- zinc-blende gallium arsenide: r2SCAN volume of the conventional unit cell 182.0 Å³, number of formula units Z 4, volume per atom 22.75 Å³
- In<sub>3</sub>Sb<sub>2</sub> (P-3m1, No. 164): HSE06 volume of the conventional unit cell (Z = 1) 154.3 Å³, volume per atom 30.86 Å³
- Ba<sub>2</sub>CeUO<sub>6</sub> (C2/m, No. 12): r²SCAN+U volume of the conventional unit cell 348.6 Å³, number of formula units Z 2
- Ba<sub>2</sub>SnZrO<sub>6</sub> (P4/mmm, No. 123): PBEsol volume of the conventional unit cell 144.3 Å³, number of formula units Z 1
- dicalcium nitride (R-3m, No. 166): r2SCAN volume of the conventional unit cell (hexagonal axes, Z = 3) 215.5 Å³
- ScTi<sub>2</sub>N<sub>3</sub> (P-3m1, No. 164): PET-MAD-S 1.6 (machine-learned potential) volume of the conventional unit cell (6 atoms) 60.37 Å³, volume per atom 10.06 Å³
- TaCoIr2 (P4/mmm): r2SCAN volume of the conventional unit cell 56.36 Å³, number of atoms in the cell 4
- Sr2YAsO6 (Fm-3m): r2SCAN volume of the conventional unit cell 519.2 Å³, number of atoms in the cell 40
- NaGaGeO<sub>4</sub> (I-4, No. 82): MS1 volume of the conventional unit cell 200.9 Å³, number of formula units Z 2
- BaCuSO<sub>6</sub> (P312, No. 149): r2SCAN volume of the conventional unit cell 115.7 Å³, number of atoms in the cell 9
- Y<sub>2</sub>MnBBi (C2, No. 5): r²SCAN+rVV10 volume of the conventional unit cell 1718 Å³, number of formula units Z 16
- LaPaO<sub>4</sub> (R-3m, No. 166): r2SCAN volume of the conventional unit cell (hexagonal axes) 254.7 Å³, number of formula units Z 3, volume per atom 14.15 Å³
- VNi<sub>2</sub>Al<sub>2</sub>Ga (I4/mmm, No. 139): PET-OMat-S (machine-learned potential) volume of the conventional unit cell 307.2 Å³, number of atoms in the cell 24
- Ti<sub>22</sub>N<sub>29</sub> (C2/m, No. 12): r2SCAN volume of the conventional unit cell 1079 Å³, number of formula units Z 2
- antiperovskite Ca<sub>3</sub>NSb: PBE+D4 volume of the conventional unit cell 113.8 Å³, number of formula units Z 1, volume per atom 22.77 Å³
- Sr<sub>2</sub>Zn<sub>3</sub>Al<sub>5</sub> (P-4m2, No. 115): WC volume of the conventional unit cell 206.3 Å³, number of formula units Z 1